DFT results

Q: What does DFT (r2SCAN) give for Sr3FeN3 (P63/m)?
A: The interstitial electron count per f.u. is 0.12.